DFT (r2SCAN) run on Rh2ZnGa [Pmma, No. 51] finished: hull distance = 16 meV/atom, E_coh = 4.46 eV atom⁻¹, electronic density of states at the Fermi level N(E_F) = 0.28 per eV per atom, Sommerfeld constant without mass enhancement = 2.68 mJ/(mol K²), crystallographic density D_x = 10.58 g/cm³
DFT (r2SCAN) run on ScTi2SnN [P4/mmm, No. 123] finished: hull distance = 103 meV/atom, E_coh = 5.35 eV atom⁻¹, electronic density of states at the Fermi level N(E_F) = 0.77 per eV per atom, Sommerfeld constant without mass enhancement = 9.05 mJ/(mol K²), crystallographic density D_x = 5.77 g/cm³, formation enthalpy with spin-orbit coupling = -1.066 eV atom⁻¹
DFT (r2SCAN) run on Er2CoGe2 [C2/m, No. 12] finished: hull distance = 15 meV/atom, electronic density of states at the Fermi level N(E_F) = 0.50 per eV per atom, Sommerfeld constant without mass enhancement = 5.85 mJ/(mol K²), crystallographic density D_x = 9.39 g/cm³, net moment of the non-4f electrons = 0.00 μB per formula unit
DFT (r2SCAN) run on Sr2Mg3AgSn4 [P-4m2, No. 115] finished: hull distance = 57 meV/atom, E_coh = 2.89 eV atom⁻¹, electronic density of states at the Fermi level N(E_F) = 0.28 per eV per atom, Sommerfeld constant without mass enhancement = 6.6 mJ/(mol K²), crystallographic density D_x = 5.05 g/cm³, formation enthalpy with spin-orbit coupling = -0.430 eV atom⁻¹
DFT (r2SCAN) run on Zn2VO3(PO4) [Cm] finished: heat capacity C_v at 50 K = 36 J/(mol K), heat capacity C_v at 100 K = 87 J/(mol K), heat capacity C_v at 200 K = 154 J/(mol K), heat capacity C_v at 298 K = 194 J/(mol K), heat capacity C_v at 600 K = 244 J/(mol K), heat capacity C_v at 1000 K = 262 J/(mol K)
DFT (r2SCAN) run on La6IrAg5 [Cmmm, No. 65] finished: hull distance = 24 meV/atom, E_coh = 4.11 eV atom⁻¹, electronic density of states at the Fermi level N(E_F) = 0.87 per eV per atom, Sommerfeld constant without mass enhancement = 24.6 mJ/(mol K²), crystallographic density D_x = 8.08 g/cm³, formation enthalpy with spin-orbit coupling = -0.358 eV atom⁻¹
DFT (r2SCAN) run on MoPd2Au2 [P-3m1, No. 164] finished: hull distance = 71 meV/atom, E_coh = 4.15 eV atom⁻¹, electronic density of states at the Fermi level N(E_F) = 0.85 per eV per atom, Sommerfeld constant without mass enhancement = 10.00 mJ/(mol K²), crystallographic density D_x = 14.5 g/cm³, formation enthalpy with spin-orbit coupling = -0.019 eV atom⁻¹
DFT (r2SCAN) run on LaYAu [Amm2, No. 38] finished: hull distance = 46 meV/atom, E_coh = 4.45 eV atom⁻¹, electronic density of states at the Fermi level N(E_F) = 0.78 per eV per atom, Sommerfeld constant without mass enhancement = 5.52 mJ/(mol K²), crystallographic density D_x = 8.11 g/cm³, formation enthalpy with spin-orbit coupling = -0.656 eV atom⁻¹
PET-OMAD, anharmonic (SCPH), at 300 K, on a structure that the potential relaxed and DFT didn't run on Ti5Be2B8 [Amm2, No. 38], temperature: 300 finished: SCPH atomic volume at 300 K using a machine learning interatomic potential = 8.92 Å3/atom, MLP-based SCPH phonon entropy S_ph at 300 K = 152 J/(mol K)
r²SCAN+rVV10 run on amorphous silicon boron lanthanum oxynitride (B/(Si+B+La) = 0.17, La/(Si+B+La) = 0.15, N/(N+O) = 0.6) (remark: a learned potential made the glass) finished: vibrational entropy at 300 K = 1.58 k_B per atom, ZPVE = 106 meV/atom
r²SCAN+rVV10 run on Tb(OH)2Cl [P21/m] finished: heat capacity C_v at 50 K = 18.0 J/(mol K), heat capacity C_v at 100 K = 44.4 J/(mol K), heat capacity C_v at 200 K = 80.4 J/(mol K), heat capacity C_v at 298 K = 100.2 J/(mol K), heat capacity C_v at 600 K = 122.4 J/(mol K), heat capacity C_v at 1000 K = 131.4 J/(mol K)
r²SCAN+rVV10 run on Ta2Se [P4/nmm, No. 129] finished: vibrational entropy at 50 K = 10.5 J/(mol K), vibrational entropy at 100 K = 36.9 J/(mol K), vibrational entropy at 200 K = 79.5 J/(mol K), vibrational entropy at 298 K = 107.4 J/(mol K), vibrational entropy at 600 K = 158.7 J/(mol K), vibrational entropy at 1000 K = 196.5 J/(mol K)
DFT (r2SCAN) run on Ti2AuGa [Cmmm, No. 65] finished: hull distance = 9 meV/atom, E_coh = 4.40 eV atom⁻¹, electronic density of states at the Fermi level N(E_F) = 0.53 per eV per atom, Sommerfeld constant without mass enhancement = 5.00 mJ/(mol K²), crystallographic density D_x = 9.23 g/cm³, formation enthalpy with spin-orbit coupling = -0.518 eV atom⁻¹
DFT (r2SCAN) run on CrTi5N6 [C2/m, No. 12] finished: hull distance = 26 meV/atom, E_coh = 6.37 eV atom⁻¹, electronic density of states at the Fermi level N(E_F) = 0.32 per eV per atom, Sommerfeld constant without mass enhancement = 9.0 mJ/(mol K²), crystallographic density D_x = 5.53 g/cm³
DFT (r2SCAN) run on RhIr2Al3 [P4/mmm] finished: hull distance = 1 meV/atom, E_coh = 6.16 eV atom⁻¹, electronic density of states at the Fermi level N(E_F) = 0.21 per eV per atom, Sommerfeld constant without mass enhancement = 2.94 mJ/(mol K²), crystallographic density D_x = 11.79 g/cm³, formation enthalpy with spin-orbit coupling = -1.063 eV atom⁻¹
DFT (r2SCAN) run on NaNiUS4 [P21/m] finished: hull distance = 132 meV/atom, E_coh = 4.45 eV atom⁻¹, electronic density of states at the Fermi level N(E_F) = 0.40 per eV per atom, Sommerfeld constant without mass enhancement = 6.58 mJ/(mol K²), crystallographic density D_x = 5.12 g/cm³, formation enthalpy with spin-orbit coupling = -1.168 eV atom⁻¹
PBEsol+DMFT run on Pd3Au3Ag3InSn5 [R3, No. 146] finished: Sommerfeld parameter γ = 8.58 mJ/(mol K²)
PBEsol+DMFT run on Cu4S3O [I-42m, No. 121], at 2.5 gigapascals finished: Sommerfeld parameter γ = 7.080 mJ/(mol K²)
DFT (r2SCAN) run on wurtzite-derived BeSiN2 finished: heat capacity C_v at 50 K = 0.8 J/(mol K), heat capacity C_v at 100 K = 6.0 J/(mol K), heat capacity C_v at 200 K = 28.4 J/(mol K), heat capacity C_v at 298 K = 50.0 J/(mol K), heat capacity C_v at 600 K = 81.6 J/(mol K), heat capacity C_v at 1000 K = 92.4 J/(mol K)
r²SCAN+rVV10 run on Ga3AsSe3 [Cm, No. 8] finished: vibrational entropy at 50 K = 33.6 J/(mol K), vibrational entropy at 100 K = 90.3 J/(mol K), vibrational entropy at 200 K = 182.7 J/(mol K), vibrational entropy at 298 K = 246.4 J/(mol K), vibrational entropy at 600 K = 364.0 J/(mol K), vibrational entropy at 1000 K = 452.2 J/(mol K)
r²SCAN+rVV10 run on Ba5CaTe6 [C2/m] finished: heat capacity C_v at 50 K = 182 J/(mol K), heat capacity C_v at 100 K = 260 J/(mol K), heat capacity C_v at 200 K = 289 J/(mol K), heat capacity C_v at 298 K = 294 J/(mol K), heat capacity C_v at 600 K = 298 J/(mol K), heat capacity C_v at 1000 K = 299 J/(mol K)
DFT (r2SCAN) run on Sc4W2In3C3 [C2/c, No. 15] finished: hull distance = 0.0 meV/atom, E_coh = 5.74 eV atom⁻¹, electronic density of states at the Fermi level N(E_F) = 0.31 per eV per atom, Sommerfeld constant without mass enhancement = 8.6 mJ/(mol K²), crystallographic density D_x = 7.75 g/cm³, formation enthalpy with spin-orbit coupling = -0.556 eV atom⁻¹
PBEsol+DMFT run on HfTiWAl2Ga [Cm], 1 + 1 superlattice finished: Sommerfeld parameter γ = 9.918 mJ/(mol K²)
DFT (r2SCAN) run on Li4AgPu3S8 [R-3m, No. 166] finished: hull distance = 26 meV/atom, E_coh = 4.24 eV atom⁻¹, electronic density of states at the Fermi level N(E_F) = 0.43 per eV per atom, Sommerfeld constant without mass enhancement = 16.2 mJ/(mol K²), crystallographic density D_x = 5.73 g/cm³, formation enthalpy with spin-orbit coupling = -1.591 eV atom⁻¹
PBEsol+DMFT run on NbWMoSe6 [Cm, No. 8] finished: Sommerfeld parameter γ = 10.557 mJ/(mol K²)
DFT (r2SCAN) run on Ca2ZrPt7P3 [I-4m2, No. 119] finished: hull distance = 0.0 meV/atom, E_coh = 5.72 eV atom⁻¹, electronic density of states at the Fermi level N(E_F) = 0.33 per eV per atom, Sommerfeld constant without mass enhancement = 10.0 mJ/(mol K²), crystallographic density D_x = 12.06 g/cm³, formation enthalpy with spin-orbit coupling = -1.088 eV atom⁻¹
PBEsol+DMFT run on CoPd3 [P4/nmm, No. 129] finished: Sommerfeld parameter γ = 72.60 mJ/(mol K²)
PBEsol+DMFT run on Ti2IClBr4 [Pm, No. 6] finished: Sommerfeld parameter γ = 40.272 mJ/(mol K²)
r²SCAN+rVV10 run on Cr2PSe6 [P-31m, No. 162] finished: hull distance = 52 meV/atom, E_coh = 3.49 eV atom⁻¹, electronic density of states at the Fermi level N(E_F) = 0.42 per eV per atom, Sommerfeld constant without mass enhancement = 9.00 mJ/(mol K²), crystallographic density D_x = 5.38 g/cm³
DFT (r2SCAN) run on Ti2CoPd9 [P4/mmm, No. 123] finished: hull distance = 27 meV/atom, E_coh = 4.70 eV atom⁻¹, electronic density of states at the Fermi level N(E_F) = 0.59 per eV per atom, Sommerfeld constant without mass enhancement = 16.7 mJ/(mol K²), crystallographic density D_x = 10.52 g/cm³
DFT (r2SCAN) run on MgAg14Sb [Amm2, No. 38] finished: hull distance = 46 meV/atom, E_coh = 2.79 eV atom⁻¹, electronic density of states at the Fermi level N(E_F) = 0.25 per eV per atom, Sommerfeld constant without mass enhancement = 9.3 mJ/(mol K²), crystallographic density D_x = 9.61 g/cm³, formation enthalpy with spin-orbit coupling = -0.008 eV atom⁻¹
r²SCAN+rVV10 run on amorphous Si28Sr26Al23Zr23 oxynitride with 44% N (remark: a learned potential made the glass) finished: vibrational entropy at 300 K = 2.10 k_B per atom, ZPVE = 81.4 meV/atom